Computed values

Calculations on Fr$_2$I$_6$InTl in Fm$\bar{3}$m, no. 225 with r2SCAN+SOC yield an average electron effective mass of 0.26 m₀.

With r²SCAN, we obtain for the (110) facet of Cu$_2$HfIn in Fm$\bar{3}$m, no. 225 a surface formation energy of 1.6 J/m2.

Calculations on the Ga$_{Si}$–Ga$_{Si}$ complex in alpha-quartz silica with HSE06 (remark: the host may rearrange around Ga_Si–Ga_Si(+1)) yield an E$_{bind}$ ((Ga$_{Si}$-Ga$_{Si}$) (q = +1) from Ga$_{Si}$ (q = 0) + Ga$_{Si}$ (q = +1), energy cost of separating the pair) of 0.96 eV.

Calculations on La$_3$PdRu$_2$ in P4/mmm, no. 123 with r²SCAN yield an average Bader charge of La of 1.25 e, an average Bader charge of Ru of -1.31 e and an average Bader charge of Pd of -1.15 e.

With r²SCAN, we obtain for the (100) surface of Ti5CuSb2 in I4/mcm (ending in Ti over Sb) a direction-averaged surface stress (tensile positive) of 1.1 N/m.

With HSE06, we obtain for a F$_{O}$ center in SrSeO$_3$ (strontium selenite) in P2$_1$/m, no. 11 (site multiplicity 2, Wyckoff letter e, coordinates 0.83 0.25 0.89) a transition level ε(+/0) measured from the VBM of 2.78 eV, a transition level ε(+/0) measured down from the CBM of 2.37 eV, a transition level ε(0/-) measured from the VBM of 2.94 eV and a transition level ε(0/-) measured down from the CBM of 2.21 eV.

With r²SCAN, we obtain for NiRuZr$_2$ in P4/mmm, no. 123 a bare plasma frequency ω$_{pl}$ of 3.29 eV, an RMS Fermi velocity of 3.72 ×10⁵ m/s, a bulk resistivity × electron mean free path of 19.4 ×10⁻¹⁶ Ω m², a minimum plasma frequency of 3.27 eV, a maximum Drude plasma frequency of 3.33 eV and a product of bulk resistivity and mean free path (ρ$_{0λ}$) along the optimal axis of 17.1 ×10⁻¹⁶ Ω m².

Calculations on ScRuPdIn in F-43m with r²SCAN yield a calculated energy band gap of 0.0 eV.

With r²SCAN, we obtain for BeCd$_4$MgSe$_2$Te$_4$ in C2, no. 5 a cell volume per atom of 30 Å3/atom.

Calculations on N$_2$Zr$_3$ in R3m, no. 160 with PBEsol yield a near-Fermi-level density of states (DOS, window half-width ≈ 0.4 eV) of 0.655 states/eV per atom.

With HSE06, we obtain for the (110) facet of NiV in P4/mmm, no. 123 (10.6 Å thick layer) a calculated energy band gap of 0.0 eV.

Calculations on amorphous As29Se71 with r2SCAN+rVV10 (remark: a learned potential made the glass) yield a mass density of 4.35 g cm⁻³.

Calculations on ClGe$_2$La$_3$ in Immm, no. 71 with r²SCAN yield a Bader volume averaged over La sites of 24.8 Å³, a Bader volume averaged over Ge sites of 37.7 Å³ and a Bader volume averaged over Cl sites of 28.6 Å³.

Calculations on a Ga$_{i}$ center in Ga$_2$InN$_3$ in Cmc2$_1$, no. 36 with r2SCAN with HSE06 band edges yield a transition level ε(+/0) measured from the VBM of 2.15 eV and a transition level ε(+/0) measured down from the CBM of 0.02 eV.

With PBEsol, we obtain for Cu$_2$S$_3$Si in Imm2, no. 44 a wavenumber of the lowest-lying optical phonon at the Brillouin zone centre (negative if imaginary) of 68.95 1/cm.

Calculations on Ag$_2$CaSSe$_3$Si in Cm, no. 8 with r²SCAN yield a cell volume per atom of 25 Å3/atom.

Calculations on Ni$_2$Pt$_3$ in Immm, no. 71 with r²SCAN yield a largest atom-resolved magnetic moment of 0.99 μ_B, a μ_0M_s of 0.50 T, a spin polarization ratio at the Fermi energy (absolute value) of 58 % and a ferromagnetic stabilization energy relative to the lowest competing magnetic order of 24 meV per magnetic atom.

Measurements on TiO2 (anatase, I41/amd) find a smallest direct gap of 3.5 eV. Measurements on TiO2 (phase not stated) find a density of 4.1 g/cm³. With B3LYP, we obtain for TiO2 in P-3m1 a calculated direct band gap of 4.75 eV and a ρ of 2.10 g cm⁻³.

With r2SCAN+rVV10, we obtain for W (110) (Im$\bar{3}$m) deposited on As$_2$S$_3$ (010) (P2$_1$/c) a shortest film–substrate distance of 2.37 Å and an interfacial dipole energy of -0.220 eV.

With r2SCAN+rVV10 shifted to the HSE06 gap, we obtain for Ce$_2$Na$_2$NpS$_6$ in C2/m, no. 12 an index of refraction at 589 nm for light polarized perpendicular to the ab-plane of 2.10, an index of refraction along a at a wavelength of 589 nm of 2.86 and a refractive index along the b axis at 589 nm of 2.88.

Calculations on a neutral Sc-on-Ru antisite in ScRu2Ga2 in P4/mbm (30-atom cell, from the pure elements) with r2SCAN+SOC (remark: doubtful: it includes the strain energy of another functional's geometry) yield a formation energy E$_f$ of 0.7 eV.

Calculations on In$_5$MgSr$_6$ in Immm, no. 71 with r²SCAN yield a hydrostatic bulk modulus of 28.8 GPa.

Calculations on Ag$_2$AuInSn in Fmm2, no. 42 with r²SCAN (remark: doubtful: the cell and its end members may not have kept one structure) yield a formation energy referenced to the I4mm phases of AuAg$_2$In$_2$ and AuAg$_2$Sn$_2$ of 26.38 meV/atom.

Calculations on FeO$_6$Sr$_2$Ta in Fm$\bar{3}$m, no. 225 with SCAN yield a ΔE$_f$ of -3.0 eV atom⁻¹.